Simulation summary

According to r2SCAN+U, ZnFe<sub>3</sub>(P<sub>2</sub>O<sub>7</sub>)<sub>2</sub> (P2<sub>1</sub>/c, No. 14) has a total magnetic moment of 4.00 μB/formula unit.
According to r2SCAN, BiCu<sub>7</sub>O<sub>12</sub> (Im-3, No. 204) has a magnetic moment per formula unit of 0.00 μB.
According to r2SCAN, T′-La2CuO4 (I4/mmm) has a net moment of 0.00 μB/formula unit.
At the HSE06 level, lithium cobalt(II) phosphate (I-4, No. 82) (remark: another spin order may be lower) shows a total spin moment of 3.00 μB/formula unit.
According to r2SCAN+U, ZnNi2GeO5 (Cmcm) has a total magnetic moment of 1.00 μB per formula unit.
According to r2SCAN, BeP2O5F2 (I213) has a total spin moment of 0.00 μB/formula unit.
According to r2SCAN, BaPbMnO<sub>4</sub> (I4mm, No. 107) has a magnetic moment per formula unit of 0.00 μB.
According to r2SCAN+U, NiHfTiO<sub>5</sub> (Pnma, No. 62) has a net magnetic moment of 0.00 μB/formula unit.
At the r2SCAN level, stannite CZGeS (I-42m, No. 121) shows a magnetic moment of 0.00 μB per formula unit.
At the LDA level, Al<sub>5</sub>Co<sub>2</sub>MnPtIr (Pm, No. 6) (remark: another spin order may be lower) shows a magnetic moment of 0.72 μB per formula unit.
According to r2SCAN, CsLi<sub>2</sub>BS<sub>3</sub> (Pnma, No. 62) has a total spin moment of 0.00 μB per formula unit.
According to rev-vdW-DF2, cobalt monoaluminide (R-3m, No. 166) (remark: another spin order may be lower) has a net moment of 0.59 μB per formula unit.
According to r2SCAN, Hf2TiNbGa2 (P42/mmc) has a total magnetic moment of 0.00 μB per formula unit.
At the r2SCAN level, PbPtTe (P2<sub>1</sub>3, No. 198) shows a total magnetic moment of 0.00 μB/formula unit.
At the r2SCAN level, Na<sub>2</sub>MgSnS<sub>4</sub> (I-42m, No. 121) shows a net moment per formula unit of 0.00 μB.
According to r2SCAN+rVV10, Cs<sub>3</sub>Lu<sub>2</sub>Zn<sub>2</sub>Cl<sub>13</sub> (C2, No. 5) has a net moment of 0.00 μB per formula unit.